DFT results

formula, symmetry, method, result
In24SbAs7O56, C2, DFT (r2SCAN), total magnetic moment 0.00 μB/formula unit
MgV3(BO3)2(CO3)2, P-1, DFT (r2SCAN), net magnetic moment 7.0 μB/formula unit
ThMnCu4, F-43m, DFT (r2SCAN), magnetic moment 0.00 μB/formula unit
Ba2FeF6, Cmce, DFT (r2SCAN), total magnetic moment 0.00 μB per formula unit